Crystal  Symmetry  Functional  Reflectance at 589 nm [%]  Refractive index at 589 nm  Extinction coefficient at 589 nm  Refractive index at 193 nm  Extinction coefficient at 193 nm
Sc2Cu2Al  P4/mbm  PBEsol  59.81  2.664  3.618  1.480  2.126